Simulation summary

compound  symmetry  method  result
ReGa2  P63/mmc  PET-OMat-S (machine-learned potential)  conventional cell volume (6 atoms) 99.16 Å³
Co1 Ge6 Tb4 Zn4  Cmc21  PBE  conventional cell volume 1213 Å³; number of atoms in the cell 60